How well do first-principles methods describe alpha-WB (I41/amd)?

Density: expt.: 15.3 g/cm³ (α, MoB type); 15730 kg/m³, or 15.73 g/cm³ (tetragonal); 16 g/cm³ (δ, tetragonal); 15.5 g/cm³ (tetragonal) | calculated: DFT-r2SCAN 15.63 g/cm³; DFT (LDA) 16.03 g/cm³; DFT-PBE 15.42 g/cm³; revTPSS 15.78 g/cm³; DFT-PBEsol 15.76 g/cm³
Superconducting temperature: expt.: 4.3 K | calculated: PBEsol + SOC, by Allen and Dynes formula 1.3 K; r2SCAN, by Allen and Dynes formula 1.5 K; PBEsol + SOC 1.1 K; PBEsol + SOC, by McMillan's formula 1.3 K; r2SCAN, by McMillan's formula 1.5 K; DFT-r2SCAN 1.2 K
Lattice constant c: expt.: 16.957 Å (B_g (MoB type)); 16.92 Å (α-MoB type, tetragonal); 16.93 Å (α, MoB type) | calculated: revPBE+D3 16.8 Å; HSEsol 16.79 Å; MS2 16.83 Å; HSE06+D3 16.71 Å; DFT-HSE06 16.87 Å; vdW-DF3-opt2 16.92 Å; optB86b-vdW 16.93 Å; PBE0 16.86 Å; DFT-PBEsol 16.86 Å; r2SCANh 16.89 Å; r2SCAN0 16.83 Å; DFT-r2SCAN 16.9 Å; DFT-PBE 16.98 Å; DFT (LDA) 16.78 Å
Entropy at 300 K: expt.: 33.1 J/(mol K) (standard entropy, tetragonal, 298 K) | calculated: PET-OMAD-S (machine-learned potential) 43.08 J/(K mol WB); DFT-PBEsol 41.26 J/(K mol WB)
Debye temperature: expt.: 391 K (calorimetric, low-temperature specific heat) | calculated: DFT-r2SCAN 570 K; DFT-HSE06 583 K; PET-OMat-S (machine-learned potential) 507.3 K; DFT-PBEsol 564.8 K; PET-OMAD-S (machine-learned potential) 515.1 K
Heat capacity at 300 K: expt.: 33.52 J/(mol K) (heat capacity, 298.16 K) | calculated: DFT-PBEsol 38.26 J/(K mol WB); DFT-r2SCAN 38.2 J/(K mol WB); PET-OMAD-S (machine-learned potential) 38.54 J/(K mol WB)